Calculated properties

DFT-r2SCAN predicts that the (103) face of AlBe2CuSe4 [I-4, tetragonal] has a surface energy σ of 0.61 J/m².